Calculated properties

NiZr2Te4 (P-3m1) by r2SCAN => net spin moment 0.00 Bohr magnetons per atom
SrCa2O3 (P-3m1) by GW (G₀W₀@r2SCAN) => theoretical direct gap E_g^dir 6.34 eV, QP weight at the VBM 0.77, Z_CBM 0.85, theoretical E_gap with SO coupling 6.00 eV, theoretical lowest direct bandgap including spin-orbit interaction 6.32 eV